Computed values

When Cd₂HgSSe₂ in P1, no. 1 is calculated with r²SCAN+rVV10 (remark: doubtful: it includes the strain energy of another functional's geometry), the energy of mixing from Cd3SSe2 and Hg3SSe2 in the Cc structure is 1.361 meV/atom.